Simulation summary

Task: estimate the r²SCAN+SOC result for cubic Hf₂Fe (space group Fd-3m, no. 227).
Answer: Fe orbital moment for magnetization along the c axis 0.041 μB and Fe orbital moment for magnetization along [110] 0.033 μB

Q: What does r²SCAN shifted to the HSE06 gap give for orthorhombic NaMgBr₂Cl (space group Cmcm, no. 63)?
A: The refractive index along the a axis at 589 nm is 1.82, the refractive index for 589 nm light polarised parallel to the b-axis is 1.81 and the refractive index at 589 nm for light polarized along c is 1.79.

Task: estimate the r²SCAN result for orthorhombic Zn₅Al₃(010) (space group Cmmm, no. 65) (Zn₃Al termination above Zn₂Al₂).
Answer: electron work function 4.54 eV

Q: What does r²SCAN give for monoclinic La₆Ir₂O (space group P2₁/c, no. 14)?
A: The N(E_F) is 0.74 per eV per atom.

Task: estimate the Eliashberg theory (on r²SCAN's linear response, with PBEsol's spin-orbit correction) result for tetragonal Ca₂AuIn₈ (space group P4/mmm, no. 123).
Answer: coherence length ξ of the defect-free superconductor from r2SCAN, with any correction for spin-orbit interaction 381 nm, product λ⟨ω²⟩ of EPC constant and mean square phonon frequency in r2SCAN, with any SOC correction 68 meV² and α²F-weighted log-average phonon energy from r2SCAN, including any correction for SOC 7.1 meV

Q: What does HSE06+SOC give for BaMg3Sn2 (space group C2/m)?
A: The undoped Seebeck coefficient along the third-best conducting direction at 300 K is 9 μV K⁻¹, the undoped Seebeck coefficient along the third-best conducting direction at 600 K is 2 μV K⁻¹ and the undoped Seebeck coefficient along the third-best conducting direction at 900 K is 29 μV K⁻¹.

Task: estimate the r²SCAN result for monoclinic Mg₃FeGeO₆(131) (space group C2, no. 5).
Answer: γ_surf 0.78 J m⁻²

Task: estimate the r²SCAN+rVV10 result for triclinic C₂₅H₃₂F₆NO₂PRu (space group P1, no. 1).
Answer: ⟨V_Bader⟩(N) 13.5 Å³, ⟨V_Bader⟩(H) 6.3 Å³, ⟨V_Bader⟩(Ru) 16.2 Å³, ⟨V_Bader⟩(C) 9.6 Å³, ⟨V_Bader⟩(P) 2.2 Å³ and ⟨V_Bader⟩(O) 16.2 Å³

Task: estimate the r²SCAN result for monoclinic Lu₂O₂(O₂) (space group C2/m, no. 12).
Answer: C46 8.7 GPa

Task: estimate the mBEEF result for monoclinic Ge₅Si(110) (space group C2/m, no. 12) (7.6 Å film, hydrogen-capped).
Answer: surface IP 5.29 eV

Task: estimate the HSE result for the (001) surface of Mg5SeS4 (space group I4/mmm) (ending in MgSe over MgS, from the bulk band edges).
Answer: surface IP 6.14 eV

Task: estimate the r²SCAN result for tetragonal TaRhPt₂ (space group P4/mmm, no. 123).
Answer: reflectance at a wavelength of 450 nm 58 %, reflectance at a wavelength of 550 nm 61 %, reflectance at a wavelength of 633 nm 58 % and reflectance at a wavelength of 650 nm 57 %